Simulation summary

According to r2SCAN, Nb3Si in I-4 (at 300 K) has a 100 × F<sub>cubic</sub>/F<sub>harmonic</sub> at classical thermal displacements of 13, a percentage contribution of four-phonon processes to the scattering of heat-carrying phonons of 3 and a coherence contribution to lattice thermal conductivity in percent of 2.